Computed values

With DFT-PBEsol, we obtain for CaCdPH in P6<sub>3</sub>mc a volume of the conventional unit cell of 147.1 Å³ and a number of atoms in the cell of 8.